Pd₃LaSe₄ [Pm3̄n, cubic] was studied in RPBE, where its ΔE_ads(OH) at the RPBE level equals -0.33 eV, its ΔE_ads(OOH) at the RPBE level equals 2.96 eV and its DFT-RPBE adsorption energy of OH relative to that of OOH equals -3.298 eV.